Computed values

1. SnGa2MgO6 [R3, #146]: PBEsol unit-cell volume (hexagonal axes) 314.6 Å³, number of atoms in the cell 30
2. GaMnTiC [P-6m2, #187]: MACE-MPA-0 (machine-learned potential) unit-cell volume 97.56 Å³, number of formula units Z 2